Compound	Theory	Remark	Result
rhombohedral Bi$_{2}$GeTe$_{4}$(0001) on top of tetragonal barium peroxide (001)	r²SCAN+rVV10	-	ideal work of separation 0.34 J/m^2; minimum atom–atom distance between film and substrate 3.38 Å; dipole potential step across the interface 0.24 eV
P-31m CaSb2O6(10-12) on F-43m GaP(100)	r²SCAN+rVV10	-	ideal work of separation 1.64 J/m^2; minimum atom–atom distance between film and substrate 1.85 Å; dipole potential step across the interface -0.29 eV
hexagonal chromium aluminum carbide (0001) on top of trigonal samarium oxysulfide (0001)	r²SCAN+rVV10	this method failed a lab check: work of separation	ideal work of separation 2.12 J/m^2
tetragonal Zr$_{3}$Ge(110) on top of hexagonal molybdenum disulfide (0001)	r²SCAN+rVV10	this method failed a lab check: work of separation	ideal work of separation 2.56 J/m^2
monoclinic Bi$_{2}$In$_{4}$S$_{9}$(100) on top of cubic germanium(100), coincidence cell 2	r²SCAN+rVV10	-	ideal work of separation 0.611 J/m^2; minimum atom–atom distance between film and substrate 2.27 Å; dipole potential step across the interface 0.141 eV
P6/mmm YSi2(11-20) on R-3m Pt3Te4(0001)	r²SCAN+rVV10	-	ideal work of separation 0.874 J/m^2; minimum atom–atom distance between film and substrate 3.07 Å; contact potential difference Φ(film) − Φ(substrate) -0.934 eV
cubic lanthanum antimonide (100) on top of tetragonal TiGa$_{3}$(001), coincidence cell 3	r²SCAN+rVV10	-	ideal work of separation 1.56 J/m^2; minimum atom–atom distance between film and substrate 2.68 Å; contact potential difference Φ(film) − Φ(substrate) -0.355 eV
P63/mmc MoSe2(0001) on I4/mmm Tb2O2Te(101)	r²SCAN+rVV10	-	ideal work of separation 0.51 J/m^2; minimum atom–atom distance between film and substrate 3.04 Å; dipole potential step across the interface 1.19 eV
D03-ordered triiron aluminide (110) on top of tetragonal Si$_{3}$Ge(112) [diamond structure (110)]	r²SCAN+rVV10	this method failed a lab check: work of separation	ideal work of separation 3.30 J/m^2
monoclinic molybdenum ditelluride (001) on top of tetragonal dihafnium silicide (211)	r²SCAN+rVV10	-	ideal work of separation 1.25 J/m^2; minimum atom–atom distance between film and substrate 2.70 Å; contact potential difference Φ(film) − Φ(substrate) 0.58 eV
trigonal BaMg$_{2}$P$_{2}$(0001) on top of hexagonal BaAgSb(0001)	r²SCAN+rVV10	-	ideal work of separation 0.43 J/m^2; minimum atom–atom distance between film and substrate 2.91 Å; dipole potential step across the interface 1.20 eV
rhombohedral Zr$_{3}$O(10-11) on top of orthorhombic platinum silicide (011)	r²SCAN+rVV10	-	ideal work of separation 3.53 J/m^2; minimum atom–atom distance between film and substrate 2.61 Å; contact potential difference Φ(film) − Φ(substrate) -1.77 eV
Fd-3m Ge(110) on Fd-3m Si(110), fit 3	r²SCAN+rVV10	-	ideal work of separation 3.22 J/m^2; minimum atom–atom distance between film and substrate 2.39 Å; dipole potential step across the interface 0.0893 eV
trigonal CaZn$_{2}$P$_{2}$(0001) on top of orthorhombic ScAlN$_{2}$(010) [wurtzite (10-10)]	r²SCAN+rVV10	-	ideal work of separation 1.84 J/m^2; minimum atom–atom distance between film and substrate 1.93 Å; dipole potential step across the interface 1.82 eV
trigonal barium zincate (10-10) on top of hexagonal molybdenum diselenide (0001)	r²SCAN+rVV10	-	ideal work of separation 0.44 J/m^2; minimum atom–atom distance between film and substrate 2.64 Å; dipole potential step across the interface 0.21 eV
cubic lanthanum antimonide (100) on top of monoclinic Nb$_{2}$Se$_{3}$(10-1)	r²SCAN+rVV10	-	ideal work of separation 0.66 J/m^2; minimum atom–atom distance between film and substrate 3.08 Å; contact potential difference Φ(film) − Φ(substrate) -1.04 eV
cubic bismuth orthosilicate (110) on top of cubic aluminum arsenide (110)	r²SCAN+rVV10	-	ideal work of separation 0.897 J/m^2; minimum atom–atom distance between film and substrate 1.74 Å; dipole potential step across the interface -0.458 eV
Fm-3m RbBr(100) on P21/m Zn3Mo2O9(101)	r²SCAN+rVV10	-	ideal work of separation 0.379 J/m^2; minimum atom–atom distance between film and substrate 2.48 Å; dipole potential step across the interface -1.04 eV
trigonal tin disulfide (0001) on top of rhombohedral strontium nitride iodide (10-11)	r²SCAN+rVV10	-	ideal work of separation 0.262 J/m^2; minimum atom–atom distance between film and substrate 3.19 Å; dipole potential step across the interface 1.25 eV
face-centered cubic platinum(111) on top of rhombohedral cesium oxide (0001)	r²SCAN+rVV10	this method failed a lab check: work of separation	ideal work of separation 0.953 J/m^2
Pnnm PtGe2(110) on P63/mmc Mg(0001)	r²SCAN+rVV10	-	ideal work of separation 1.49 J/m^2; minimum atom–atom distance between film and substrate 2.65 Å; contact potential difference Φ(film) − Φ(substrate) 0.587 eV
tetragonal Mo$_{3}$B$_{2}$(100) on top of hexagonal boron nitride (0001)	r²SCAN+rVV10	this method failed a lab check: work of separation	ideal work of separation 0.56 J/m^2
Fm-3m VN(100) on P21/c MoO2(100), fit 4	r²SCAN+rVV10	-	ideal work of separation 1.68 J/m^2; minimum atom–atom distance between film and substrate 1.97 Å; contact potential difference Φ(film) − Φ(substrate) -0.513 eV
cubic magnesium sulfide (100) on top of trigonal Ag$_{2}$BaS$_{2}$(0001)	r²SCAN+rVV10	-	ideal work of separation 0.729 J/m^2; minimum atom–atom distance between film and substrate 2.60 Å; dipole potential step across the interface -0.313 eV